First-principles data

## orthorhombic PtNiSiP2Se(010) surface [Pca21], slab: large
the study of adsorption in HSE06+D4 (starting from r²SCAN+rVV10's structures) results
adsorption energy E_ads of CO calculated using HSE06 with the D4 dispersion correction: -1.51 eV